Cd4SeS3 [R3m, rhombohedral]; r2SCAN+rVV10; mean Bader atomic volume of cadmium 20.9 Å³; mean Bader atomic volume of selenium 33.3 Å³; mean Bader atomic volume of sulfur 29.9 Å³
Ni12Ga3As (nickel gallium arsenide) [P4/mmm, tetragonal]; r2SCAN meta-GGA; mean Bader atomic volume of nickel 10.9 Å³; mean Bader atomic volume of gallium 10.9 Å³; mean Bader atomic volume of arsenic 13.8 Å³
BiInAl2Se6 (bismuth indium aluminum selenide) [C2/c, monoclinic]; r2SCAN+rVV10; mean Bader atomic volume of bismuth 23.5 Å³; mean Bader atomic volume of indium 17.2 Å³; mean Bader atomic volume of aluminum 6.5 Å³; mean Bader atomic volume of selenium 34.9 Å³
Rb2Ce2Te5 (rubidium cerium telluride) [Cmce, orthorhombic]; r2SCAN+rVV10; mean Bader atomic volume of rubidium 29.6 Å³; mean Bader atomic volume of cerium 21.1 Å³; mean Bader atomic volume of tellurium 44.3 Å³
Sc2Ni3Ru [P63/mmc]; r2SCAN meta-GGA; mean Bader atomic volume of scandium 10.7 Å³; mean Bader atomic volume of nickel 14.5 Å³; mean Bader atomic volume of ruthenium 19.8 Å³
YBCO-247 (Ba4Y2Cu7O15); r2SCAN meta-GGA; mean Bader atomic volume of barium 22.0 Å³; mean Bader atomic volume of yttrium 11.8 Å³; mean Bader atomic volume of copper 10.8 Å³; mean Bader atomic volume of oxygen 12.4 Å³
HfVF6 (hafnium vanadium fluoride) [C2/m, monoclinic]; r2SCAN+U; mean Bader atomic volume of hafnium 9.8 Å³; mean Bader atomic volume of vanadium 10.5 Å³; mean Bader atomic volume of fluorine 16.5 Å³
Li2MnTiSe4 (lithium manganese titanium selenide) [P2/m, monoclinic]; r2SCAN meta-GGA; mean Bader atomic volume of lithium 3.8 Å³; mean Bader atomic volume of manganese 11.7 Å³; mean Bader atomic volume of titanium 10.0 Å³; mean Bader atomic volume of selenium 31.2 Å³
AgWAsO6 [P-31c, trigonal]; r2SCAN meta-GGA; mean Bader atomic volume of silver 18.5 Å³; mean Bader atomic volume of tungsten 8.9 Å³; mean Bader atomic volume of arsenic 6.0 Å³; mean Bader atomic volume of oxygen 13.3 Å³
EuRhF6 (europium rhodium fluoride) [P-1, triclinic]; r2SCAN meta-GGA; mean Bader atomic volume of europium 16.0 Å³; mean Bader atomic volume of rhodium 11.6 Å³; mean Bader atomic volume of fluorine 15.2 Å³
Li4Ca3Si2N6 [C2/m, monoclinic]; r2SCAN meta-GGA; mean Bader atomic volume of lithium 3.0 Å³; mean Bader atomic volume of calcium 12.4 Å³; mean Bader atomic volume of silicon 3.4 Å³; mean Bader atomic volume of nitrogen 18.4 Å³
Ca-Rh-Ga compound CaRhGa2 [Pnma, orthorhombic]; r2SCAN meta-GGA; mean Bader atomic volume of calcium 13.8 Å³; mean Bader atomic volume of rhodium 22.9 Å³; mean Bader atomic volume of gallium 19.1 Å³
Rb3TlAs2 [Ibam]; r2SCAN+rVV10; mean Bader atomic volume of rubidium 32.4 Å³; mean Bader atomic volume of thallium 26.8 Å³; mean Bader atomic volume of arsenic 47.5 Å³
Sc4Ga5Si2 (scandium gallium silicide) [P2/m, monoclinic]; r2SCAN meta-GGA; mean Bader atomic volume of scandium 11.9 Å³; mean Bader atomic volume of gallium 22.1 Å³; mean Bader atomic volume of silicon 21.1 Å³
Ti-Pd-Au compound TiPd2Au2 [C2/m, monoclinic]; r2SCAN meta-GGA; mean Bader atomic volume of titanium 9.7 Å³; mean Bader atomic volume of palladium 16.4 Å³; mean Bader atomic volume of gold 18.5 Å³
RaBi2O4 (radium bismuth oxide) [C2/m, monoclinic]; r2SCAN+rVV10; mean Bader atomic volume of radium 26.4 Å³; mean Bader atomic volume of bismuth 24.0 Å³; mean Bader atomic volume of oxygen 15.6 Å³